r2SCAN+U and HSE06 run on CaZnVF6 (space group P-31c, #163) finished: electronic permittivity = 2.18, ionic permittivity = 3.88, refractive index = 1.48, birefringence = 0.031, reflectance below the gap = 0.037, electronic polarisability = 8.03 Å³ per formula unit
r2SCAN meta-GGA run on CaZrTiIr2 (space group I-4m2, #119) finished: shear modulus = 31.8 GPa, Young's modulus = 88.1 GPa, Poisson ratio = 0.39, density = 8.94 g/cm³, hydrostatic bulk modulus = 129 GPa, universal anisotropy index = 1.0
r2SCAN meta-GGA run on YMg11Au (space group C2/m) finished: states at the Fermi level = 0.36 per eV per atom
r2SCAN+rVV10 run on amorphous Sb9Se91 finished: density = 4.447 g/cm³, mean bond length = 2.435 Å
r2SCAN meta-GGA run on amorphous Al0.73Si0.27O0.702N0.622 (remark: a learned potential made the glass) finished: static dielectric constant = 9.807
r2SCAN meta-GGA run on Ni6Ge2B (space group P-62m, #189) finished: mean Bader charge (Ni) = 0.01 e, mean Bader charge (Ge) = 0.08 e, mean Bader charge (B) = -0.24 e
DFT (PBEsol) run on AgSn4Sb5 (space group I4/mmm), Si substituting for Sn (site 2 of 2), 1 in 20 (remark: doubtful: the cells may differ in a second way, such as a distortion that only some of them made, so their differences needn't come from the stated change) finished: density of states within about 0.4 eV of the Fermi level = 0.479 states/eV per atom
r2SCAN meta-GGA run on B7P2Bi3Sb2 (space group R3m, #160) finished: volume = 17.3 Å³ per atom